DFT results

## cubic Mn₃B₇O₁₃Cl
r²SCAN+U results
splitting between the top valence band and the next same-spin band: 0.00 eV

## Gd₃BiO₃ (C2/m, No. 12)
r²SCAN results
splitting between the top valence band and the next same-spin band: 0.02 eV

## FeON (I4/mmm, No. 139)
r²SCAN results
splitting between the top valence band and the next same-spin band: 0.28 eV

## KAlVCl6 (P-31c)
r²SCAN+U+rVV10 results
splitting between the top valence band and the next same-spin band: 0.00 eV

## Mg₂MnTiN₄ (P2/m, No. 10)
r²SCAN results
splitting between the top valence band and the next same-spin band: 0.00 eV

## Ba₂Co₂AlF₁₁ (P3₂, No. 145)
r²SCAN+U results
splitting between the top valence band and the next same-spin band: 0.00 eV
depth of the opposite-spin valence-band top below the VBM: 0.00 eV

## SrCuO₂ (Cmcm, No. 63)
r²SCAN results
splitting between the top valence band and the next same-spin band: 0.23 eV

## NaCrTiS₄ (Cm, No. 8)
r²SCAN results
splitting between the top valence band and the next same-spin band: 0.08 eV

## Na₃U₃TaN₈ (R3̄m, No. 166)
r²SCAN results
splitting between the top valence band and the next same-spin band: 0.00 eV

## RbPuF₆ (R3̄, No. 148)
r²SCAN results
splitting between the top valence band and the next same-spin band: 0.00 eV
depth of the opposite-spin valence-band top below the VBM: 1.43 eV

## AgRuH₂Cl₈ (P1̄, No. 2)
r²SCAN+rVV10 results
splitting between the top valence band and the next same-spin band: 0.01 eV

## SnVO₄ (I4₁md, No. 109)
r²SCAN+U results
splitting between the top valence band and the next same-spin band: 0.16 eV

## RbYVCl₆ (P3̄1c, No. 163)
r²SCAN+U+rVV10 results
splitting between the top valence band and the next same-spin band: 0.00 eV
depth of the opposite-spin valence-band top below the VBM: 2.44 eV

## Na₂CaPuSe₄ (P2/m, No. 10)
r²SCAN+rVV10 results
splitting between the top valence band and the next same-spin band: 0.04 eV

## Zn₂NiIrO₆ (P2₁/c, No. 14)
r²SCAN+U results
splitting between the top valence band and the next same-spin band: 0.02 eV

## CsBe2PuF8 (R32)
r²SCAN results
splitting between the top valence band and the next same-spin band: 0.21 eV

## CaVSb₂O₈ (Cmmm, No. 65)
r²SCAN+U results
splitting between the top valence band and the next same-spin band: 0.88 eV

## MgMnO(PO₄) (Cc, No. 9)
r²SCAN+U results
splitting between the top valence band and the next same-spin band: 0.23 eV

## LiFeSi₂O₆ clinopyroxene (P2₁/c, No. 14)
r²SCAN+U results
splitting between the top valence band and the next same-spin band: 0.00 eV

## Li₂PaIrO₆ (R3̄, No. 148)
r²SCAN results
splitting between the top valence band and the next same-spin band: 0.26 eV

## SrV(AsO₄)₂ (C2/m, No. 12)
r²SCAN+U results
splitting between the top valence band and the next same-spin band: 0.71 eV

## CeAg2CuCl8 (P-1)
r²SCAN+rVV10 results
splitting between the top valence band and the next same-spin band: 0.01 eV

## Na₂ScCrS₄ (P2/m, No. 10)
r²SCAN results
splitting between the top valence band and the next same-spin band: 0.00 eV

## Rb₃Ce₂TbS₆ (C2/m, No. 12)
r²SCAN+rVV10 results
splitting between the top valence band and the next same-spin band: 0.00 eV
depth of the opposite-spin valence-band top below the VBM: 2.03 eV

## MgMnSnO4 (Imma)
r²SCAN+U results
splitting between the top valence band and the next same-spin band: 0.00 eV

## ziesite (Cu₂V₂O₇)
r²SCAN results
splitting between the top valence band and the next same-spin band: 0.00 eV

## TlBa₂Cr₂F₁₁ (I4/mmm, No. 139)
r²SCAN+U results
splitting between the top valence band and the next same-spin band: 0.00 eV

## LuCmTe₃ (Cmcm, No. 63)
r²SCAN+rVV10 results
splitting between the top valence band and the next same-spin band: 0.27 eV

## RbTlCuBr4 (P-1)
r²SCAN+rVV10 results
splitting between the top valence band and the next same-spin band: 0.00 eV

## K₂MoI₂Cl₄ (C2/m, No. 12)
r²SCAN+U+rVV10 results
splitting between the top valence band and the next same-spin band: 0.04 eV

## Cu2RuO5 (P4mm)
r²SCAN+rVV10 results
splitting between the top valence band and the next same-spin band: 0.53 eV

## Cs₂ReIBr₅ (I4mm, No. 107)
r²SCAN+rVV10 results
splitting between the top valence band and the next same-spin band: 0.00 eV